Calculated properties

[r2SCAN+rVV10] potassium lead arsenide KPbAs (P63mc): shear modulus = 15.4 GPa, Young's modulus = 38.7 GPa, Poisson ratio = 0.25, density = 5.47 g/cm³, hydrostatic bulk modulus = 25.5 GPa, universal anisotropy index = 0.26